Simulation summary

Q: What does r2SCAN meta-GGA give for ordered Mg0.6Hg0.4S0.2Te0.8 [R3m, #160] (uniaxially strained by +1% along [1-100])?
A: The E(ε) − E(0) is 0.412 meV atom⁻¹ and the uniaxial stress (tension positive) is 0.412 GPa.

Q: What does r2SCAN meta-GGA give for GeSi5 [I-4m2, #119] (uniaxially strained by -1% along [110])?
A: The E(ε) − E(0) is 0.844 meV atom⁻¹ and the uniaxial stress (tension positive) is -1.293 GPa.

Task: estimate the r2SCAN meta-GGA result for ordered Hg0.4Zn0.6Se0.8Te0.2 [R3m, #160] (+1% equibiaxial strain in (0001)).
Answer: E(ε) − E(0) 1.574 meV atom⁻¹ and direction-averaged in-plane stress σip (positive for tension) 0.941 GPa

Q: What does HSE06 hybrid DFT give for ordered Mg0.2Cd0.8O [I4/m, #87] (-2% equibiaxial strain in (100)) (remark: doubtful: two programs disagree under PBEsol)?
A: The E(ε) − E(0) is 7.099 meV atom⁻¹.

Task: estimate the r2SCAN meta-GGA result for Au3In [Pmmn, #59] (-3% [001] uniaxial strain, lateral dimensions fixed) (remark: doubtful: the k-mesh, or the interpolation on it, may be too coarse).
Answer: E(ε) − E(0) 8.896 meV atom⁻¹ and uniaxial stress (tension positive) -5.110 GPa

Task: estimate the DFT-LDA result for Ag2HgGeS2Te2 [C2, #5] (-4.5% [010] uniaxial strain, lateral dimensions fixed).
Answer: E(ε) − E(0) 9.566 meV atom⁻¹ and uniaxial stress (tension positive) -2.552 GPa

Task: estimate the SevenNet-0 (machine-learned potential) result for Mo2Co [I4/mcm, #140] (-2.25% [110] uniaxial strain, lateral dimensions fixed).
Answer: E(ε) − E(0) 7.265 meV atom⁻¹ and uniaxial stress (tension positive) -7.704 GPa

Task: estimate the PET-OMAD-S (machine-learned potential) result for Ru2As3P [Pm] (+2.4% biaxial strain in the (001) plane, other dimensions held).
Answer: E(ε) − E(0) 20.01 meV atom⁻¹ and direction-averaged in-plane stress σip (positive for tension) 7.894 GPa

Q: What does CHGNet 0.3.0 (machine-learned potential) give for Ca2Cu6P5 [I4/mmm, #139] (under biaxial strain of -2.4% in the (001) plane, other dimensions fixed)?
A: The E(ε) − E(0) is 11.01 meV atom⁻¹ and the direction-averaged in-plane stress σip (positive for tension) is -5.023 GPa.

Task: estimate the r2SCAN+SOC result for AgCuCdSiTe4 [I-4, #82] (under biaxial strain of +2% in the (110) plane, other dimensions fixed).
Answer: E(ε) − E(0) 7.878 meV atom⁻¹ and direction-averaged in-plane stress σip (positive for tension) 2.023 GPa

Q: What does DFT (PBEsol) give for ordered Cu2HgSn0.5Ge0.5Se4 [Amm2, #38] (under +1.5% shear between [010] and [100])?
A: The E(ε) − E(0) is 0.191 meV atom⁻¹ and the shearing stress is 0.185 GPa.

Task: estimate the optB88-vdW result for Cs2PoI6 [Fm-3m, #225] (+3% equibiaxial strain in (110)).
Answer: E(ε) − E(0) 6.400 meV atom⁻¹ and direction-averaged in-plane stress σip (positive for tension) 0.677 GPa

Q: What does N12 give for ordered Mg0.2Hg0.8S0.2Te0.8 [I-4m2, #119] (-0.75% equibiaxial strain in (001))?
A: The E(ε) − E(0) is 0.594 meV atom⁻¹ and the direction-averaged in-plane stress σip (positive for tension) is -0.309 GPa.

Task: estimate the SevenNet-l3i5 (machine-learned potential) result for ordered Mg0.5Zn0.5Se0.5Te0.5 [R3m, #160] (under biaxial strain of +1.6% in the (0001) plane, other dimensions fixed).
Answer: E(ε) − E(0) 4.916 meV atom⁻¹ and direction-averaged in-plane stress σip (positive for tension) 1.666 GPa

Q: What does DFT (PBEsol) give for ordered CdS0.2Se0.6Te0.2 [R3m, #160] (uniaxially strained by +2.4% along [11-20])?
A: The E(ε) − E(0) is 2.141 meV atom⁻¹ and the uniaxial stress (tension positive) is 1.012 GPa.

Task: estimate the PET-MAD-S 1.6 (machine-learned potential) result for Sr2SH2 [P-3m1, #164] (under +2.25% shear between [1-100] and [0001]).
Answer: E(ε) − E(0) 1.217 meV atom⁻¹ and shearing stress 0.835 GPa

Q: What does DFT-LDA give for ordered MgSe0.75Te0.25 [Cm, #8] (uniaxially strained by -1% along [010])?
A: The E(ε) − E(0) is 0.348 meV atom⁻¹ and the uniaxial stress (tension positive) is -0.404 GPa.

Task: estimate the PET-OMat-S (machine-learned potential) result for Pd3Au2Al [Cmmm] (-1% biaxial strain in the (001) plane).
Answer: E(ε) − E(0) 0.648 meV atom⁻¹ and direction-averaged in-plane stress σip (positive for tension) -0.697 GPa

Task: estimate the PET-OMat-S (machine-learned potential) result for karelianite (V2O3) (under biaxial strain of -3.6% in the (10-10) plane, other dimensions fixed).
Answer: E(ε) − E(0) 40.52 meV atom⁻¹ and direction-averaged in-plane stress σip (positive for tension) -18.19 GPa

Task: estimate the PET-OMAD-S (machine-learned potential) result for NiCu4 [I4/m, #87] (-2.4% equibiaxial strain in (001)).
Answer: E(ε) − E(0) 7.202 meV atom⁻¹ and direction-averaged in-plane stress σip (positive for tension) -4.818 GPa

Q: What does PET-MAD-S 1.6 (machine-learned potential) give for CsYHgF6 [P312, #149] (uniaxially strained by -1% along [0001])?
A: The E(ε) − E(0) is 0.109 meV atom⁻¹ and the uniaxial stress (tension positive) is -0.157 GPa.

Task: estimate the MACE-MPA-0 (machine-learned potential) result for In6NSb2PAs2 [Cm, #8] (+1.2% equibiaxial strain in (001)).
Answer: E(ε) − E(0) 1.853 meV atom⁻¹ and direction-averaged in-plane stress σip (positive for tension) 0.872 GPa

Task: estimate the vdW-DF3-opt2 result for BeTe [F-43m] (+1% uniaxial strain along [001]).
Answer: E(ε) − E(0) 0.375 meV atom⁻¹ and uniaxial stress (tension positive) 0.791 GPa

Q: What does r2SCAN meta-GGA give for Ge4SiC5 [Cm] (+1.5% uniaxial strain along [010])?
A: The E(ε) − E(0) is 1.615 meV atom⁻¹ and the uniaxial stress (tension positive) is 3.129 GPa.

Q: What does MACE-MPA-0 (machine-learned potential) give for Mo3Pt3Co2 [Pmm2, #25] (under +4.5% shear between [001] and [100])?
A: The E(ε) − E(0) is 8.986 meV atom⁻¹ and the shearing stress is 4.411 GPa.

Task: estimate the MACE-MPA-0 (machine-learned potential) result for CuZn2P2O8 [P-1] (-3.6% biaxial strain in the (100) plane, other dimensions held).
Answer: E(ε) − E(0) 17.40 meV atom⁻¹ and direction-averaged in-plane stress σip (positive for tension) -7.324 GPa

Task: estimate the PET-OMAD-S (machine-learned potential) result for TiTa4 [R-3m, #166] (-1.2% equibiaxial strain in (0001)).
Answer: E(ε) − E(0) 2.340 meV atom⁻¹ and direction-averaged in-plane stress σip (positive for tension) -1.816 GPa

Q: What does MACE-MPA-0 (machine-learned potential) give for Sc3Pd2Ni [P4/mmm] (-2% uniaxial strain along [110])?
A: The E(ε) − E(0) is 2.275 meV atom⁻¹ and the uniaxial stress (tension positive) is -2.066 GPa.

Q: What does r2SCAN+D3(BJ) give for CdI2-type SiS2 (+1% [11-20] uniaxial strain, lateral dimensions fixed)?
A: The E(ε) − E(0) is 1.139 meV atom⁻¹ and the uniaxial stress (tension positive) is 2.089 GPa.

Task: estimate the MACE-MPA-0+D3(BJ) (machine-learned potential) result for α-cristobalite GeO2 (+0.8% equibiaxial strain in (100)).
Answer: E(ε) − E(0) 0.328 meV atom⁻¹ and direction-averaged in-plane stress σip (positive for tension) 0.430 GPa

Q: What does SevenNet-l3i5 (machine-learned potential) give for Ag6GeSO8 [I4_1/amd, #141] (-0.5% equibiaxial strain in (001))?
A: The E(ε) − E(0) is 0.136 meV atom⁻¹ and the direction-averaged in-plane stress σip (positive for tension) is -0.304 GPa.

Task: estimate the PET-OMAD-S (machine-learned potential) result for antiperovskite Sc3InN (+2.4% equibiaxial strain in (111)).
Answer: E(ε) − E(0) 14.38 meV atom⁻¹ and direction-averaged in-plane stress σip (positive for tension) 5.400 GPa